{"compound": "hexagonal La₂O₂S", "system": "temperature: 300, grain: 20, mass of: O, mass: 4.0", "method": "Boltzmann equation in r2SCAN, with O's mass set to 4", "direction-averaged κL (20 nm grains, 300 K, r²SCAN phonon BTE, one element's mass changed) [W/(m K)]": 4.85}